Calculated properties

TiNiPd (C2/m) | r2SCAN | ΔHf -0.53 eV/atom
La2RhPdGe4 (#38) | r2SCAN | imaginary part of the dielectric constant due to interband transitions at 0.5 eV 41 | imaginary part of the dielectric constant due to interband transitions at 0.75 eV 32 | imaginary part of the dielectric constant due to interband transitions at 1 eV 24 | imaginary part of the dielectric constant due to interband transitions at 1.25 eV 17 | imaginary part of the dielectric constant due to interband transitions at 1.5 eV 17 | imaginary part of the dielectric constant due to interband transitions at 2 eV 13
TiSTe (#187) | HSE06 | density of electronic states g(E) within roughly 0.2 eV on either side of the Fermi level 0.286 states/eV per atom | spin polarisation of the electronic states near the Fermi level 40.34 % | highest spin moment of any atom 0.119 μB
Ta4W3Cr (P4/mmm) | r2SCAN | ΔHf -0.04 eV/atom